Calculated properties

magnesium germanium nitride (No. 166)
functional: DFT (PBEsol)
n_∞ (orientational average): 2.495
optical birefringence (extraordinary minus ordinary): -0.206

OP2Si2 (No. 36)
functional: DFT (PBEsol)
n_∞ (orientational average): 2.824

BrPSr2 (No. 166)
functional: DFT (PBEsol)
n_∞ (orientational average): 2.387

InAlO3 (R3m)
functional: DFT (PBEsol)
n_∞ (orientational average): 2.003
optical birefringence (extraordinary minus ordinary): -0.066

Al3As2P (No. 156)
functional: DFT (PBEsol)
n_∞ (orientational average): 3.018
optical birefringence (extraordinary minus ordinary): -0.002

InN4ScY2 (No. 166)
functional: DFT (PBEsol)
n_∞ (orientational average): 3.143